DFT results

Q: What does r2SCAN+U+rVV10 give for orthorhombic Br3 I1 Ti2 [Pmn2₁]?
A: The conduction-band effective mass along a is 2.8 mₑ, the m_e*[010] is 3.8 mₑ and the m_e* along c is 18 mₑ.

Q: What does HISS give for Ir4P4Te3S [R3] (-3% biaxial strain in the (0001) plane)?
A: The V/N is 16.7 Å3/atom.